Simulation summary

formula & space group & case & functional & result \\
\hline
(110)-oriented Ga₄Ir₃Pt surface & P4/mmm, no. 123 & film thickness 10.3 Å & HISS & E_vac − EF 5.2 eV \\
B₂MgMn₂O₆ & R-3, no. 148 & T = 300 K & r2SCAN+U & frequency below which phonons contribute 50% of κL 77 cm⁻¹; frequency below which phonons contribute 90% of κL 242 cm⁻¹ \\
Al₅Cu₂IrNi₂ & P4mm, no. 99 & - & PBEsol & volume per atom 13 Å³/atom \\
C₁₂H₈Cl₂N₂O₅ & P-1, no. 2 & - & r2SCAN+rVV10 & nearest-neighbour C–Cl distance 1.73 angstrom \\
CaFeGe₂O₆ & P2₁/c, no. 14 & - & r2SCAN+U & energy above the ground-state hull 24 meV/atom; ρ_calc 4.69 g/cm³ \\
BBrC₂₀F₁₄ & P-1, no. 2 & - & r2SCAN+rVV10 & nearest-neighbour C–F distance 1.32 angstrom; closest C–C contact distance 1.37 angstrom; nearest-neighbour B–C distance 1.55 angstrom; nearest-neighbour B–Br distance 1.89 angstrom \\
N₂SeZr₂ & P6₃/mmc, no. 194 & - & GW (G0W0 from r2SCAN) & calculated lowest direct bandgap 2.40 eV; Z(VBM) 0.77; quasiparticle residue at the bottom of the conduction band 0.80; calculated SOC-corrected band gap 1.17 eV; calculated minimum direct band gap with spin-orbit coupling 2.39 eV \\
α-BLi₃O₃ & - & - & r²SCAN & avg. on-site spring constant k of Li 84 N/m; avg. on-site spring constant k of B 625 N/m; avg. on-site spring constant k of O 313 N/m \\